Task: estimate the r2SCAN+rVV10 shifted to the HSE06 gap result for TcCu2TlCl8 (P-1, No. 2).
Answer: calculated absorption threshold measured from the band-gap energy 0.01 eV, direct absorption onset at α = 10 μm⁻¹ 1.05 eV, α_dir(589 nm) 2.9 per μm and photovoltaic efficiency limit of a 0.5 μm film from direct optical transitions 29.7 %

Q: What does r2SCAN+rVV10 shifted to the HSE06 gap give for AlBi2S4Cl (C2/m, No. 12)?
A: The calculated absorption threshold measured from the band-gap energy is 0.34 eV, the direct absorption onset at α = 10 μm⁻¹ is 3.34 eV, the α_dir(589 nm) is 0.00 per μm and the photovoltaic efficiency limit of a 0.5 μm film from direct optical transitions is 7.0 %.

Task: estimate the r2SCAN+rVV10 shifted to the HSE06 gap result for CeRa2S4 (Pbam, No. 55).
Answer: calculated absorption threshold measured from the band-gap energy 0.18 eV, direct absorption onset at α = 10 μm⁻¹ 2.69 eV, α_dir(589 nm) 0.00 per μm and photovoltaic efficiency limit of a 0.5 μm film from direct optical transitions 11.6 %

Task: estimate the r2SCAN+rVV10 shifted to the HSE06 gap result for HgGe2Br4 (Cm, No. 8).
Answer: calculated absorption threshold measured from the band-gap energy 0.05 eV, direct absorption onset at α = 10 μm⁻¹ 2.70 eV, α_dir(589 nm) 0.00 per μm and photovoltaic efficiency limit of a 0.5 μm film from direct optical transitions 14.0 %

Task: estimate the r2SCAN shifted to the HSE06 gap result for NbCoTlSe3 (P21/m, No. 11).
Answer: calculated absorption threshold measured from the band-gap energy 0.07 eV, α_dir(589 nm) 24 per μm and photovoltaic efficiency limit of a 0.5 μm film from direct optical transitions 27.1 %

Q: What does r2SCAN+rVV10 shifted to the HSE06 gap give for Tl3OCl (P63/mmc, No. 194)?
A: The calculated absorption threshold measured from the band-gap energy is 0.01 eV, the direct absorption onset at α = 10 μm⁻¹ is 2.57 eV, the α_dir(589 nm) is 3.9 per μm and the photovoltaic efficiency limit of a 0.5 μm film from direct optical transitions is 22.6 %.

Q: What does r2SCAN shifted to the HSE06 gap give for SnCuEr3S7 (P63, No. 173) (remark: 4f levels left out)?
A: The calculated absorption threshold measured from the band-gap energy is 0.25 eV, the direct absorption onset at α = 10 μm⁻¹ is 3.19 eV, the α_dir(589 nm) is 0.00 per μm and the photovoltaic efficiency limit of a 0.5 μm film from direct optical transitions is 7.9 %.

Task: estimate the r2SCAN shifted to the HSE06 gap result for IrSbS (Pca21, No. 29).
Answer: calculated absorption threshold measured from the band-gap energy 0.53 eV, direct absorption onset at α = 10 μm⁻¹ 2.62 eV, α_dir(589 nm) 0.00 per μm and photovoltaic efficiency limit of a 0.5 μm film from direct optical transitions 11.2 %

Task: estimate the r2SCAN+rVV10 shifted to the HSE06 gap result for C10H6F2N4 (P-1, No. 2).
Answer: calculated absorption threshold measured from the band-gap energy 0.04 eV, direct absorption onset at α = 10 μm⁻¹ 2.45 eV, α_dir(589 nm) 0.00 per μm and photovoltaic efficiency limit of a 0.5 μm film from direct optical transitions 12.6 %

Task: estimate the r2SCAN shifted to the HSE06 gap result for Mo2FeS4 (C2/c, No. 15).
Answer: calculated absorption threshold measured from the band-gap energy 0.06 eV, direct absorption onset at α = 10 μm⁻¹ 1.33 eV, α_dir(589 nm) 25 per μm and photovoltaic efficiency limit of a 0.5 μm film from direct optical transitions 30.9 %

Q: What does r2SCAN+rVV10 shifted to the HSE06 gap give for CsKPo2 (P-6m2)?
A: The calculated absorption threshold measured from the band-gap energy is 1.17 eV, the direct absorption onset at α = 10 μm⁻¹ is 2.59 eV, the α_dir(589 nm) is 0.95 per μm and the photovoltaic efficiency limit of a 0.5 μm film from direct optical transitions is 8.2 %.

Q: What does r2SCAN shifted to the HSE06 gap give for InCuBaS3 (Cmcm, No. 63)?
A: The calculated absorption threshold measured from the band-gap energy is 0.14 eV, the direct absorption onset at α = 10 μm⁻¹ is 2.60 eV, the α_dir(589 nm) is 4.5 per μm and the photovoltaic efficiency limit of a 0.5 μm film from direct optical transitions is 28.4 %.

Q: What does r2SCAN+rVV10 shifted to the HSE06 gap give for PtSeS (C2/m, No. 12)?
A: The calculated absorption threshold measured from the band-gap energy is 0.43 eV, the direct absorption onset at α = 10 μm⁻¹ is 1.89 eV, the α_dir(589 nm) is 24 per μm and the photovoltaic efficiency limit of a 0.5 μm film from direct optical transitions is 19.9 %.

Task: estimate the r2SCAN+U shifted to the HSE06 gap result for V3Fe2CuO12 (P-1, No. 2).
Answer: calculated absorption threshold measured from the band-gap energy 0.01 eV, direct absorption onset at α = 10 μm⁻¹ 2.16 eV, α_dir(589 nm) 5.8 per μm and photovoltaic efficiency limit of a 0.5 μm film from direct optical transitions 24.6 %

Task: estimate the r2SCAN shifted to the HSE06 gap result for NpLi7Se6 (R3, No. 146).
Answer: calculated absorption threshold measured from the band-gap energy 0.05 eV, direct absorption onset at α = 10 μm⁻¹ 1.68 eV, α_dir(589 nm) 17 per μm and photovoltaic efficiency limit of a 0.5 μm film from direct optical transitions 31.5 %

Task: estimate the r2SCAN+U shifted to the HSE06 gap result for vanadium trioxide (P1, No. 1).
Answer: calculated absorption threshold measured from the band-gap energy 0.03 eV, direct absorption onset at α = 10 μm⁻¹ 2.59 eV, α_dir(589 nm) 0.00 per μm and photovoltaic efficiency limit of a 0.5 μm film from direct optical transitions 11.5 %